Calculations on RuYF$_{6}$ in R-3m with DFT-HSE06 (remark: another spin order may be lower) yield a total spin moment of 1.00 μB per formula unit. With DFT-r2SCAN, we obtain for CsAuTe in Pmma a total spin moment of 0.00 μB per formula unit.